First-principles data

CaPtN (space group P42/mmc), neutral V_N center, supercell of 24 atoms; rSCAN; density of states within about 0.4 eV of the Fermi level 0.277 states/eV per atom
Tl2SbCl3F2 (space group P-1); r2SCAN+rVV10; volume 24.4 Å³ per atom
BaHfN2 (space group P4/nmm), mobile holes (h⁺); HSE06 with spin–orbit coupling; highest power factor over relaxation time (300 K) 22 ×10¹⁰ W/(m K² s); highest power factor over relaxation time (600 K) 58 ×10¹⁰ W/(m K² s); highest power factor over relaxation time (900 K) 94 ×10¹⁰ W/(m K² s)
monolayer PtSe2 on Pt(110); r2SCAN+rVV10 with HSE06 band edges (remark: this method failed a lab check: a barrier's change between two contacts, against spectra); electron barrier 1.11 eV; hole barrier 0.634 eV
HfCu (space group P4mm); r²SCAN; calculated band gap with spin-orbit coupling 0.00 eV
Ba3LaRhO6 (space group R-3c); r²SCAN; elastic constant (C11) 155 GPa; elastic constant (C12) 70.4 GPa; elastic constant (C13) 66.5 GPa; elastic constant (C33) 219 GPa; elastic constant (C44) 50.6 GPa; elastic constant (C14) 5.4 GPa
Ba4Fe2S4I5 (space group I4/m); r2SCAN+rVV10 shifted to the HSE06 gap; refractive index at long wavelengths 2.16; electronic permittivity 4.67; refractive index at 589 nm 2.28; birefringence at long wavelengths 0.094; birefringence at 589 nm 0.150; onset of direct absorption at 1 per μm 2.71 eV
TiSi2-type RuAl2, mobile holes (h⁺); HSE06 with spin–orbit coupling; highest power factor over relaxation time (with a coefficient of at least 100 microvolt per K, 900 K) 11 ×10¹⁰ W/(m K² s)
CsGe2Cl5 (space group I4/mcm); r2SCAN+rVV10; field gradient Vzz (Cs) -1.43 ×10²¹ V/m²; field gradient's asymmetry (Cs) 0.00; quadrupole coupling size (Cs) 0.118 MHz; highest NQR line (Cs) 0.025 MHz; field gradient Vzz (Ge) 15.1 ×10²¹ V/m²; field gradient's asymmetry (Ge) 0.55
Mg2Cd2ZnS5 (space group P1), ordered P1 structure with 50% unlike-atom pairs; HSE06; volume 23.2 Å³ per atom
AcSI (space group R-3m); r2SCAN+rVV10; band centre from the valence band top (filled shells, I 5p) -1.35 eV
AgVP2S6 (space group P2/c); r2SCAN+rVV10; percent change of axes for 1 percent of volume (a) 0.69; percent change of axes for 1 percent of volume (b) 0.10; percent change of axes for 1 percent of volume (c) 0.18
CaTi2O4-type magnesium aluminate, Sb_Al center, on 1 of 12 sublattice sites; PET-OMat-S (machine-learned potential); substitution energy 7.24 eV
Sc3Sb2Se (space group Immm), -1.2% uniaxial strain parallel to [100]; PBEsol; calculated band gap 0.00 eV
Dy6Ni2Ga (space group Immm); r²SCAN; unscreened plasma energy of free electrons 1.88 eV; least unscreened plasma energy over polarisations 1.54 eV; lowest plasmon 13.30 eV; plasmonic quality −ε1/ε2 at 633 nm 0.20; sunlight absorbed by an opaque piece 42 %; daylight through a 10 nm film 26 %
vanadium pentoxide (space group Cc), Mn_V center, Wyckoff position 4a (0, 0.13, 0); HSE06 (remark: further charges may be stable); transition level above valence band (+2/+1) 1.07 eV; transition level below conduction band (+2/+1) 1.91 eV; transition level above valence band (+1/0) 1.28 eV; transition level below conduction band (+1/0) 1.70 eV; transition level above valence band (0/-2) 2.09 eV; transition level below conduction band (0/-2) 0.88 eV
LaGaSe2 (space group Cm); r²SCAN (remark: signs depend on the cell's orientation); second-harmonic coefficient (d33) -54.1 pm/V; second-harmonic coefficient (d32) 44.9 pm/V; second-harmonic coefficient (d31) 24.9 pm/V; second-harmonic coefficient (d12) 9.11 pm/V; second-harmonic coefficient (d11) 6.30 pm/V; second-harmonic coefficient (d13) 4.71 pm/V
Ti3Nb2Mn5 (space group C2/m); r²SCAN; volume 15.1 Å³ per atom
La3ZnZrSe7 (space group P63); r²SCAN; bulk modulus 43 GPa
Y2SiCl2 (space group P-3m1), evaluated at temperature T = 600 K; r2SCAN+rVV10; lattice thermal conductivity within one 100 nm grain (a) 4.2 W/(m K); lattice thermal conductivity within one 100 nm grain (b) 4.2 W/(m K); lattice thermal conductivity within one 100 nm grain (c) 0.44 W/(m K)
ZrCuP (space group I4/mmm); r²SCAN; elastic constant (C11) 237 GPa; elastic constant (C12) 118 GPa; elastic constant (C13) 98.9 GPa; elastic constant (C33) 247 GPa; elastic constant (C44) 57.8 GPa; elastic constant (C66) 142 GPa
Cs2TiTa6O18 (space group P-3m1); r²SCAN; nearest neighbours (Ta–O) 1.85 Å; nearest neighbours (Ti–O) 1.95 Å; nearest neighbours (Cs–O) 3.31 Å
Ga7Al2 (space group P-31m); r²SCAN (remark: elastically unstable); elastic constant (C11) 74.5 GPa; elastic constant (C12) 61.7 GPa; elastic constant (C13) 55.9 GPa; elastic constant (C33) 73.2 GPa; elastic constant (C44) -2.7 GPa; elastic constant (C15) 3.6 GPa
Zr2VNi9 (space group P4/mmm); r²SCAN; electrons per atom (filled shells, Zr 4d) 3.3; band centre from the Fermi level (filled shells, Zr 4d) -3.67 eV; electrons per atom (filled shells, V 3d) 3.9; band centre from the Fermi level (filled shells, V 3d) -2.63 eV; electrons per atom (filled shells, Ni 3d) 8.8; band centre from the Fermi level (filled shells, Ni 3d) -2.52 eV